Calculated properties

Crystal & Method & Remark & High-frequency (clamped-ion) inverse interface capacitance [m²/F] & Additional equivalent oxide thickness (EOT) with clamped ions [Å] \\
\hline
P42/nmc HfO2(001), distorted by relaxation, on I4/mmm WSi2(001) & r2SCAN+rVV10 & an idealized interface; this method failed its lab check & 0.1 & 0.0 \\